At the non-SCC DFTB (tight binding) level, CSi2 [Imma] (remark: doubtful: it relaxed to a cell whose proportions differ from the given one's by over 8%) shows a volume of the unit cell (Z = 4) of 185.2 Å³.

At the r²SCAN level, orthorhombic Mo3Mn3Ir3Si2Ge [Imm2] (remark: doubtful) shows a volume of the unit cell of 326.9 Å³, a number of formula units Z of 2 and a volume per atom of 13.62 Å³.

According to r2SCAN+rVV10, Na3VSe4 [P21/c] has a volume of the unit cell (Z = 4) of 808.3 Å³.

According to PET-MAD-S 1.6 (machine-learned potential), CdZnO2 [P-4m2] has a volume of the unit cell of 55.31 Å³ and a number of atoms in the cell of 4.

At the r²SCAN level, monoclinic MgGaGeN3 [Cc] shows a volume of the unit cell (24 atoms) of 278.9 Å³.

At the SOGGA level, hexagonal Mn6BSiGe [P-6] shows a volume of the unit cell of 95.89 Å³ and a number of formula units Z of 1.

At the r²SCAN level, triclinic K2PdClF3 [P1] shows a volume of the unit cell (7 atoms) of 147.1 Å³ and a volume per atom of 21.01 Å³.

According to GGA-PBEsol, AlBNP [Pmm2] has a volume of the unit cell (4 atoms) of 44.31 Å³.

At the GGA-PBEsol level, orthorhombic Fe3GaN [Cmcm] shows a volume of the unit cell (20 atoms) of 204.8 Å³.

At the GGA-PBE level, tetragonal WN [I4/mmm] shows a volume of the unit cell of 98.37 Å³ and a number of atoms in the cell of 8.

At the r2SCAN+rVV10 level, tetragonal AgBiOI2 [P4/nmm] shows a volume of the unit cell (Z = 2) of 267.6 Å³.

According to MACE-MPA-0 (machine-learned potential), orthorhombic Sc3Hf [Pmmn] has a volume of the unit cell (8 atoms) of 185.6 Å³.